- SnCrSr2O6 (C2/m, #12): r2SCAN+U (remark: without LO-TO splitting) top optical phonon 791 cm-1
- LaSiBO5 (P31, #144), neutral Si vacancy, silicon chemical potential at its upper limit: r²SCAN unrelaxed formation energy 15.41 eV, change of net moment 2 μB
- AlLaBa2Te5 (Cmc21, #36): r2SCAN+rVV10 shifted to the HSE06 gap computed onset above band gap 0.28 eV, onset of direct absorption at 10 per μm 3.14 eV, direct absorption at 589 nm 1.8 per μm, efficiency of an ideal solar cell 0.5 μm thick by direct absorption 21.4 %
- Pd2CuNaF8 (P-1, #2): HSE06 sizes of the largest moments within atomic spheres (Cu) 0.83 μB, sizes of the largest moments within atomic spheres (Pd) 0.30 μB
- SnTiZr (I4/mmm, #139): PBEsol+DMFT largest lasting moment of a d shell in the paramagnet 0.508 μB, largest instantaneous moment of a d shell 1.713 μB, mass enhancement of the quasiparticles 1.412
- Re3W5 (P-4m2, #115): r2SCAN with the coupling to phonons Sommerfeld coefficient γ in r2SCAN 33.99 mJ/(mol K²)
- ScSeAt (Pmmn, #59): r2SCAN+rVV10 energy above hull 0.0 meV/atom, density 5.73 g/cm³, formation energy with spin-orbit coupling -1.553 eV/atom
- K2Na2Eu4Nb2O13 (C2/c): r²SCAN energy above hull 0.0 meV/atom, cohesive energy 5.55 eV/atom, density 5.47 g/cm³